Calculated properties

At the r²SCAN+U level, F6GeNi (space group R-3) shows a constant-volume heat capacity (Cv, 50 K) of 22.4 J/(mol K), a constant-volume heat capacity (Cv, 100 K) of 67.2 J/(mol K), a constant-volume heat capacity (Cv, 200 K) of 128.8 J/(mol K), a constant-volume heat capacity (Cv, 298 K) of 158.4 J/(mol K), a constant-volume heat capacity (Cv, 600 K) of 187.2 J/(mol K) and a constant-volume heat capacity (Cv, 1000 K) of 195.2 J/(mol K).